Boltzmann equation in the hybrid HSE06 gives Al2SiSe (space group I-42d) (temperature: 300) an average κL at 300 K (HSE06, BTE) of 17.75 W/(m·K), a min. principal κL (300 K, BTE, HSE06) of 17.16 W/(m·K), an anisotropy factor κ_lat(max)/κ_lat(min) at T = 300 K from the BTE with the HSE06 hybrid functional of 1.05 and a mean relative phonon linewidth at 300 K (BTE, HSE06) of 0.80 %. Boltzmann equation in the hybrid HSE06 gives CsGaSnTe4 (space group P4/n) (temperature: 300) (remark: relaxed again into space group P4/nbm, with a volume 13% larger than its try's) an average κL at 300 K (HSE06, BTE) of 0.67 W/(m·K), a min. principal κL (300 K, BTE, HSE06) of 0.21 W/(m·K), an anisotropy factor κ_lat(max)/κ_lat(min) at T = 300 K from the BTE with the HSE06 hybrid functional of 7.37, a mean relative phonon linewidth at 300 K (BTE, HSE06) of 5.37 % and a relative coherence contribution to the lattice thermal conductivity at 300 K (BTE, HSE06) of 12.45 %.